Simulation summary

At the r2SCAN level, Ir2DyB2 (Fddd, no. 70) shows an absorption cross section per unit volume of a small sphere in water from 400 to 700 nm of 12 μm²/μm³ and an absorption cross section per unit volume of a small sphere in water from 700 to 1350 nm of 11 μm²/μm³.
According to r2SCAN, AuLaCaSi3 (Fmmm, no. 69) has an absorption cross section per unit volume of a small sphere in water from 400 to 700 nm of 12 μm²/μm³ and an absorption cross section per unit volume of a small sphere in water from 700 to 1350 nm of 6.6 μm²/μm³.
At the r2SCAN level, PdRu3Y2 (R-3m, no. 166) shows an absorption cross section per unit volume of a small sphere in water from 400 to 700 nm of 12 μm²/μm³ and an absorption cross section per unit volume of a small sphere in water from 700 to 1350 nm of 2.6 μm²/μm³.
At the r2SCAN level, MnVSb (F-43m, no. 216) shows an absorption cross section per unit volume of a small sphere in water from 400 to 700 nm of 11 μm²/μm³ and an absorption cross section per unit volume of a small sphere in water from 700 to 1350 nm of 6.4 μm²/μm³.
At the r2SCAN level, Zn5Cu4Ta (P4/mmm, no. 123) shows an absorption cross section per unit volume of a small sphere in water from 400 to 700 nm of 22 μm²/μm³ and an absorption cross section per unit volume of a small sphere in water from 700 to 1350 nm of 2.5 μm²/μm³.
At the r2SCAN level, InTlAc2 (Fm-3m, no. 225) shows an absorption cross section per unit volume of a small sphere in water from 400 to 700 nm of 20 μm²/μm³ and an absorption cross section per unit volume of a small sphere in water from 700 to 1350 nm of 3.5 μm²/μm³.
At the r2SCAN+rVV10 level, CaY4Te5 (I4/m) shows an absorption cross section per unit volume of a small sphere in water from 400 to 700 nm of 18 μm²/μm³ and an absorption cross section per unit volume of a small sphere in water from 700 to 1350 nm of 26 μm²/μm³.
According to r2SCAN, FeNi4Ir (Cmmm) has an absorption cross section per unit volume of a small sphere in water from 400 to 700 nm of 11 μm²/μm³ and an absorption cross section per unit volume of a small sphere in water from 700 to 1350 nm of 3.1 μm²/μm³.
According to r2SCAN, AlScSi (Pnma, no. 62) has an absorption cross section per unit volume of a small sphere in water from 400 to 700 nm of 12 μm²/μm³ and an absorption cross section per unit volume of a small sphere in water from 700 to 1350 nm of 4.8 μm²/μm³.
According to r2SCAN, Ca2Au2Sn3 (C2/m) has an absorption cross section per unit volume of a small sphere in water from 400 to 700 nm of 17 μm²/μm³ and an absorption cross section per unit volume of a small sphere in water from 700 to 1350 nm of 5.1 μm²/μm³.
According to r2SCAN, TiS (Pnma, no. 62) has an absorption cross section per unit volume of a small sphere in water from 400 to 700 nm of 21 μm²/μm³ and an absorption cross section per unit volume of a small sphere in water from 700 to 1350 nm of 6.2 μm²/μm³.
At the r2SCAN level, Ga2RhSr (R-3m, no. 166) shows an absorption cross section per unit volume of a small sphere in water from 400 to 700 nm of 26 μm²/μm³ and an absorption cross section per unit volume of a small sphere in water from 700 to 1350 nm of 4.8 μm²/μm³.